First-principles data

r2SCAN+U gives Mo₄O₁₁Sm₄ (Pbam) an electron DOS effective mass of 8.5 m_e, a N_c at 300 K of 6.2e+20 per cm³, an E(next same-spin CB) − E(lowest CB) of 0.00 eV, a ΔE from CBM to opposite-spin CBM of 0.01 eV, a hole eff. mass of 34 m_e and a m_h* (DOS) of 8.5 m_e. r2SCAN with spin–orbit coupling gives Ba5Sn3 (I4/mcm) (remark: The undoped crystal's own electrons and holes change the coefficient by 10 μV/K or more up to 10²⁰ per cm³ at 300 K, up to 10²⁰ at 600 K and up to 10²¹ at 900 K, and the second set's often at heavier doping and lower temperature too. Those values hang on the overlap, and on giving electrons and holes the same relaxation time. r2SCAN can close a real gap. HSE06 gives these bands no gap) an intrinsic a-axis conductivity normalised by the relaxation time τ at 300 K of 17 ×10¹⁸ per Ω m s, an intrinsic a-axis conductivity normalised by the relaxation time τ at 600 K of 23 ×10¹⁸ per Ω m s, an intrinsic a-axis conductivity normalised by the relaxation time τ at 900 K of 28 ×10¹⁸ per Ω m s, a σ_c/τ (undoped, 300 K) of 5.9 ×10¹⁸ per Ω m s, a σ_c/τ (undoped, 600 K) of 6.3 ×10¹⁸ per Ω m s and a σ_c/τ (undoped, 900 K) of 7.4 ×10¹⁸ per Ω m s. r2SCAN+U predicts that Ag₃F₈Mn (R3̄) (remark: may be too low, without LO-TO splitting) has a max. phonon frequency of 589 cm⁻¹. r2SCAN meta-GGA predicts that CuAu-ordered GaAlAs2 (P-4m2) (remark: signs depend on the cell's orientation) has a piezoelectric charge constant (d15) of 2.6 pC/N and a piezoelectric charge constant (d31) of 1.2 pC/N. r2SCAN meta-GGA predicts that BGe₂Mo₆ (P3̄1m) has an E_f of 0.23 eV atom⁻¹. r2SCAN shifted to the HSE06 gap predicts that MgNa₆O₄ (P6₃mc) has a direct-transition absorption onset at α = 1 × 10⁴ cm⁻¹ of 3.80 eV, a calculated absorption onset relative to the band gap of 0.04 eV, a direct-transition absorption onset at α = 10 × 10⁴ cm⁻¹ of 4.24 eV, a direct contribution to the absorption coefficient at 589 nm of 0.00 per μm and an ideal solar conversion efficiency of a 0.5 micron thick PV cell without phonon-assisted absorption of 0.3 %. r2SCAN+rVV10 predicts that Sn(OH)Cl₃·3H₂O (P2₁/c) has a Bader volume averaged over Sn sites of 11.3 Å3, a Bader volume averaged over O sites of 16.8 Å3, a Bader volume averaged over H sites of 1.9 Å3 and a Bader volume averaged over Cl sites of 30.9 Å3. r2SCAN+rVV10 shifted to the HSE06 gap gives ClFGe (P1) a refractive index at 589 nm in a direction 26° from the a axis of 1.81, a RI at 589 nm (47° from the c axis) of 1.91 and a n (λ = 589 nm, E at 47° to b) of 2.08. r2SCAN+rVV10 predicts that Bi₃In₂Sr₃ (Cmcm) has an EFG V_zz (In) of -7.82 ×10²¹ V/m², an EFG asymmetry parameter η at the In site of 0.95, a modulus of the indium nuclear quadrupole coupling e²Qq/h of 146 MHz and a highest-frequency In NQR line of 22.4 MHz. r2SCAN+rVV10 predicts that C₃H₅BrN₂O (P2₁/c) has an electron effective mass m* of 2.00 m_e. r2SCAN+rVV10 gives C10H9NO5S (P-1) a modulus of the sulfur nuclear quadrupole coupling e²Qq/h of 9.75 MHz and a highest-frequency S NQR line of 4.91 MHz. the study of a defect (r2SCAN, against HSE06's band edges) predicts that interstitial C in zinc-blende InSb (F-43m) has an E_form (mid-gap Fermi level, growth conditions favoring the defect) of 4.64 eV and a formation energy of the interstitial with the Fermi level at midgap, referenced to the pure element of 4.64 eV.